r²SCAN+rVV10 predicts that monoclinic C14H8O3 in C2/c, no. 15 has a conventional cell volume of 917.0 Å³, a number of atoms in the cell of 100 and a volume per atom of 9.170 Å³. r²SCAN+rVV10 predicts that triclinic C8H18Cu3N12O6S2 in P-1, no. 2 has a volume of the unit cell of 529.2 Å³ and a number of formula units Z of 1. MACE-MPA-0 (machine-learned potential) gives hexagonal titanium monoxide in P-62m, no. 189 a unit cell volume of 61.83 Å³, a number of atoms in the cell of 6 and a volume per atom of 10.30 Å³. r2SCAN gives orthorhombic SrMn2NAs in Cmcm, no. 63 a cell volume V of 343.3 Å³ and a number of formula units Z of 4. r²SCAN+U gives Ba5Cr5O14 in P-3m1 a unit-cell volume of 340.6 Å³, a number of atoms in the cell of 24 and a volume per atom of 14.19 Å³. r2SCAN gives Cu2PbS2Se in Cm a unit cell volume of 265.0 Å³ and a number of atoms in the cell of 12. r2SCAN gives tetragonal Mn3Ni4Ga in P4/mmm, no. 123 a conventional cell volume (8 atoms) of 98.08 Å³ and a volume per atom of 12.26 Å³. CHGNet 0.3.0 (machine-learned potential) predicts that monoclinic cobalt tantalate in C2/m, no. 12 has a cell volume (18 atoms) of 227.6 Å³. PBEsol predicts that K4WO5 in I4 has a volume of the conventional unit cell of 349.4 Å³ and a number of atoms in the cell of 20. PBE predicts that Pb3SiSe in P3m1 has a unit cell volume of 157.6 Å³, a number of atoms in the cell of 5 and a volume per atom of 31.53 Å³. r2SCAN gives orthorhombic NaSmB4O8 in P21212, no. 18 a unit cell volume (Z = 2) of 312.8 Å³. optB88-vdW gives FeB-type hafnium monosilicide a volume of the conventional unit cell of 137.5 Å³ and a number of atoms in the cell of 8. r2SCAN predicts that orthorhombic In2SiO3 in Pnma, no. 62 has a volume of the unit cell (24 atoms) of 478.3 Å³. r2SCAN gives orthorhombic BaCaPd in Pnma, no. 62 a unit-cell volume (Z = 4) of 388.0 Å³. HSE06 gives hexagonal KZnAs in P-6m2, no. 187 a unit cell volume (3 atoms) of 80.94 Å³. MACE-MPA-0+D3(BJ) (machine-learned potential) predicts that Na3TaSb2O9 in P-3m1 has a unit cell volume (Z = 1) of 184.6 Å³.